Within SevenNet-l3i5 (machine-learned potential), Sc2O2Te (I4/mmm) is found to have a volume of the unit cell (10 atoms) of 171.6 Å³.
rhombohedral NaLaTe2 (R-3m, #166) was studied in PBEsol, where its cell volume (hexagonal axes) equals 402.1 Å³, its number of formula units Z equals 3 and its volume per atom equals 33.51 Å³.
orthorhombic Sn5SSe2Te2 (Imm2, #44) was studied in revPBE, where its unit cell volume equals 609.1 Å³ and its number of atoms in the cell equals 20.
monoclinic CsK2Lu3O6 (C2/m, #12) was studied in HSE06, where its cell volume (48 atoms) equals 778.1 Å³.
orthorhombic CaPbZr2O6 (Pmm2, #25) was studied in WC, where its volume of the unit cell (10 atoms) equals 142.4 Å³.
rhombohedral HfCoSi (R-3m, #166) was studied in HSE06, where its unit cell volume (hexagonal axes) equals 287.5 Å³ and its number of formula units Z equals 6.
TiFe2In (P4/mmm) was studied in SevenNet-0 (machine-learned potential) (remark: doubtful: it relaxed to a cell whose proportions differ from the given one's by over 8%), where its volume of the conventional unit cell (Z = 1) equals 57.98 Å³.
Within PBEsol, beta1-K2ThF6 is found to have a conventional cell volume (9 atoms) of 141.4 Å³.
Within HSE06+D3, rhombohedral Ca2TeI2 (R-3m, #166) is found to have a unit-cell volume (hexagonal axes, Z = 3) of 524.9 Å³.
orthorhombic KSnCl3 (P212121, #19) was studied in r²SCAN+rVV10, where its volume of the unit cell equals 582.0 Å³ and its number of atoms in the cell equals 20.
orthorhombic ScGa2 (Cmcm, #63) was studied in GAM (remark: doubtful: it relaxed to a cell whose proportions differ from the given one's by over 8%), where its conventional cell volume (12 atoms) equals 219.3 Å³ and its volume per atom equals 18.27 Å³.
Within SCAN+rVV10, monoclinic Pb5SnTe6 (C2/m, #12) is found to have a unit-cell volume (Z = 2) of 803.6 Å³.
Within optB88-vdW, hexagonal LaZnSi (P-6m2, #187) is found to have a unit cell volume (3 atoms) of 68.94 Å³.
V2Te3 (R-3c) was studied in r2SCAN, where its unit-cell volume (hexagonal axes, Z = 6) equals 755.7 Å³.
rock salt LaN was studied in PET-OMAD-S (machine-learned potential), where its conventional cell volume (Z = 4) equals 147.7 Å³.
Within r2SCAN, Pb2AlTaO6 (Fm-3m) is found to have a volume of the unit cell of 483.2 Å³ and a number of formula units Z of 4.
Within PET-MAD-S 1.6 (machine-learned potential), monoclinic Ta2Nb3WC4 (Pm, #6) is found to have a cell volume of 126.4 Å³ and a number of formula units Z of 1.
Within vdW-DF-C09, monoclinic MgHgZn2Se2S2 (Cm, #8) is found to have a unit cell volume of 378.4 Å³ and a number of formula units Z of 2.
Within PET-OMat-S (machine-learned potential), tetragonal HfGe2SiO8 (I-4m2, #119) is found to have a unit cell volume (Z = 2) of 261.8 Å³ and a volume per atom of 10.91 Å³.
orthorhombic HfZr2TiS8 (Pmm2, #25) was studied in MACE-MPA-0 (machine-learned potential) (remark: doubtful: it relaxed to a cell whose proportions differ from the given one's by over 8%), where its conventional cell volume equals 235.5 Å³ and its number of formula units Z equals 1.
orthorhombic CaAu3Ga2 (Cmmm, #65) was studied in PET-MAD-S 1.6 (machine-learned potential), where its unit cell volume (12 atoms) equals 232.1 Å³.
orthorhombic LaMnGe2 (Cmcm, #63) was studied in r2SCAN, where its unit cell volume (16 atoms) equals 340.2 Å³.
Within r2SCAN, ilmenite-type CuVO3 (R-3) is found to have a unit cell volume (hexagonal axes, 30 atoms) of 295.8 Å³.
Within r²SCAN+rVV10, monoclinic BiCu(CO3)2 (P21/c, #14) is found to have a cell volume V of 497.6 Å³ and a number of atoms in the cell of 40.
Within PBEsol, tetragonal SrTiO3 (I4/mcm) is found to have a unit cell volume of 238.5 Å³ and a number of formula units Z of 4.
ZrTe4 (P4/mcc) was studied in r²SCAN+rVV10, where its unit cell volume (10 atoms) equals 315.1 Å³.
Within PBEsol, WMoSi4 (P2) is found to have a volume of the unit cell of 239.1 Å³ and a number of formula units Z of 3.
rhombohedral Zn5Se2Te3 (R3m, #160) was studied in r2SCAN, where its unit cell volume (hexagonal axes) equals 787.0 Å³ and its number of formula units Z equals 3.
Within LDA, orthorhombic LiH2AlCO5 (Imma, #74) is found to have a volume of the conventional unit cell (40 atoms) of 348.0 Å³ and a volume per atom of 8.700 Å³.
orthorhombic Hf2CoCuSn2 (Pmn21, #31) was studied in r2SCAN, where its cell volume (Z = 2) equals 214.6 Å³.
Within PBE0, MnGeAs2 (I-42d) is found to have a conventional cell volume of 382.6 Å³ and a number of atoms in the cell of 16.
Within r2SCAN, half-Heusler YPtSb is found to have a unit-cell volume of 285.5 Å³ and a number of formula units Z of 4.